{"formula": "MgLaNaSb2", "sg": "P21/m", "xc": "r²SCAN", "cell volume V (10 atoms) [Å³]": 310.0}
{"formula": "Hf2TiPd4As4", "sg": "Pm", "xc": "r²SCAN", "cell volume V [Å³]": 192.1, "number of formula units Z": 1}
{"formula": "Co2La2Ca", "sg": "P2/m", "xc": "OFR2", "cell volume V [Å³]": 129.6, "number of formula units Z": 1}
{"formula": "Cd3Pt", "sg": "Pmmm", "xc": "r²SCAN", "cell volume V [Å³]": 74.86, "number of atoms in the cell": 4, "volume per atom [Å³]": 18.71}
{"formula": "CuAl2W", "sg": "P4/mmm", "xc": "GGA-PBEsol", "cell volume V [Å³]": 56.14, "number of formula units Z": 1}
{"formula": "Ag3W", "sg": "Pmmm", "xc": "GGA-PBEsol", "cell volume V (Z = 1) [Å³]": 65.11, "volume per atom [Å³]": 16.28}
{"formula": "B33 NiZr", "xc": "PET-MAD-S 1.6 (machine-learned potential)", "cell volume V (Z = 4) [Å³]": 133.0}
{"formula": "Ni2La2Ge", "sg": "Immm", "xc": "r²SCAN", "cell volume V (Z = 2) [Å³]": 202.0}
{"formula": "Sn6PbSi3", "sg": "Cm", "xc": "GGA-PBEsol", "cell volume V [Å³]": 606.2, "number of atoms in the cell": 20}
{"formula": "In3Cu2Ti3", "sg": "P-62m", "xc": "HSE", "remark": "doubtful", "cell volume V (Z = 1) [Å³]": 138.6, "volume per atom [Å³]": 17.32}
{"formula": "AlLiPCl", "sg": "R3m", "xc": "PET-OMAD-S (machine-learned potential)", "cell volume V (hexagonal axes) [Å³]": 258.6, "number of atoms in the cell": 12, "volume per atom [Å³]": 21.55}
{"formula": "Mo2Al3", "sg": "I4/mmm", "xc": "rev-vdW-DF2", "cell volume V (Z = 2) [Å³]": 153.3}
{"formula": "NiFe3Li4O8", "sg": "R-3m", "xc": "PET-OMat-S (machine-learned potential)", "cell volume V (hexagonal axes, 48 atoms) [Å³]": 442.5}
{"formula": "NbNi2Cu", "sg": "I4/mmm", "xc": "r²SCAN", "cell volume V (Z = 2) [Å³]": 99.32}
{"formula": "Ta2NiCd2O8", "sg": "C2/c", "xc": "PBE+U", "cell volume V [Å³]": 653.1, "number of formula units Z": 4}
{"formula": "La2Te3", "sg": "R-3c", "xc": "r2SCAN+D3(BJ)", "cell volume V (hexagonal axes, 30 atoms) [Å³]": 1230}
{"formula": "AcBrF2", "sg": "Cmcm", "xc": "r²SCAN", "cell volume V (Z = 4) [Å³]": 353.3}
{"formula": "PtCl3I", "sg": "C2/m", "xc": "rev-vdW-DF2", "cell volume V [Å³]": 506.4, "number of atoms in the cell": 20}
{"formula": "cubic ZrO2", "sg": "Fm-3m", "xc": "GGA-PBE", "cell volume V (12 atoms) [Å³]": 134.0}
{"formula": "Cu2Ca", "sg": "Imma", "xc": "r²SCAN", "cell volume V (12 atoms) [Å³]": 218.2}
{"formula": "Ga2YN3", "sg": "Cmcm", "xc": "GGA-PBE", "cell volume V [Å³]": 283.6, "number of atoms in the cell": 24, "volume per atom [Å³]": 11.82}
{"formula": "Mo2V", "sg": "I4/mmm", "xc": "GGA-PBEsol", "cell volume V [Å³]": 86.82, "number of formula units Z": 2}
{"formula": "Pt5Co24", "sg": "I4/m", "xc": "r²SCAN", "cell volume V (58 atoms) [Å³]": 680.9}
{"formula": "IrLiRb2O6", "sg": "Fm-3m", "xc": "DFT-LDA", "cell volume V (40 atoms) [Å³]": 506.8}